Simulation summary

Within PBEsol, GeO6Sc2Zn (I4/m, tetragonal) is found to have a conventional cell volume (Z = 2) of 207.3 Å³.
CdSe4Zn3 (C2, monoclinic) was studied in r2SCAN+rVV10, where its volume of the conventional unit cell equals 760.6 Å³, its number of atoms in the cell equals 32 and its volume per atom equals 23.77 Å³.